DFT-r2SCAN predicts that BiC₂Y₄ (Cmcm) has a number of electrons per f.u. not assigned to any atom of 0.09.